Computed values

[the study of a defect in HSE06 (with r2SCAN+rVV10's lattice and size correction)] zirconium molybdate (space group C2/m, monoclinic), V(O): depth of the deepest anion vacancy level from the nearest band edge (HSE06) = 0.92 eV